Simulation summary

At the r2SCAN+rVV10 level, the WP2(111) [Cmc2_1]/SrMg2As2(0001) [P-3m1] interface shows a minimum interfacial distance of 2.40 Å and an interface dipole of 1.25 eV.

According to r2SCAN+rVV10, C12H16CuN4O4 (P2_1/c) has a H–C nearest-neighbor distance of 1.08 Å, a C–O nearest-neighbor distance of 1.24 Å, a N–C nearest-neighbor distance of 1.32 Å and a Cu–O nearest-neighbor distance of 1.98 Å.

At the HSE06 hybrid DFT level, a (11-20)-oriented ordered Hg0.5Zn0.5O surface (R-3m) (8.0 Å film) shows a surface energy σ of 0.35 J/m2.

According to r2SCAN meta-GGA, the (100) surface of Th6Mg23 (Fm-3m) (ending in half a plane of Mg over Th) has a mean tensile surface stress (τ_11 + τ_22)/2 of 0.5 N/m.

According to mTASK, ordered In0.6Al0.4As0.8Sb0.2 (R3m) has a harmonic average of the effective mass of holes over crystal directions of 0.190 m_0.

According to AM05, Cu2GeTe3 (P31m) has an electronic density of states near the Fermi level (within about 0.4 eV) of 0.470 states/eV per atom.

According to HSE06 hybrid DFT, S vacancy in La3CuSiS7 (P63) (site 6c at 0.12 0.59 0.28) (remark: further charges may be stable) has a charge-state transition level (0/+2) referenced to the VBM of 1.40 eV and a charge-state transition level (0/+2) under the CBM of 1.27 eV.

According to r2SCAN meta-GGA, V8Mo3 (C2/m) has an optical reflectivity R at 450 nm of 55 %, an optical reflectivity R at 550 nm of 59 %, an optical reflectivity R at 633 nm of 60 % and an optical reflectivity R at 650 nm of 60 %.

At the r2SCAN meta-GGA level, MgTi2Se4 (C2/m) shows a site-resolved magnetic moment (Ti) of 0.81 μ_B.

According to r2SCAN+rVV10, a-Ge–Te–O (7.3 at.% Ge, 26 at.% Te and 66.7 at.% O) (remark: a learned potential made the glass) has a high-frequency dielectric constant of 4.18 and a static dielectric constant of 17.3.

According to r2SCAN meta-GGA, Mg2Pd4SnBi (R-3m) (remark: metallic, and in good metals electrons carry most of the heat) has a Pugh's ductility index (B/G) of 3.71, a P-wave velocity V_P of 3.95 km/s, a shear sound velocity of 1.76 km/s, an average sound velocity of 1.99 km/s, a T_Debye of 227 K and an amorphous limit of the lattice thermal conductivity of 0.62 W/m-K.

According to r2SCAN meta-GGA, Ca3Zn9In2 (Immm) has an unscreened Drude plasma energy of 4.94 eV, a smallest principal value of unscreened ħω_p of 4.47 eV, a lowest plasmon frequency of 11.46 eV, a −ε_1/ε_2 at 633 nm of 0.67, a solar absorptivity of the opaque material of 29 % and a T_lum (film thickness 10 nm) of 20 %.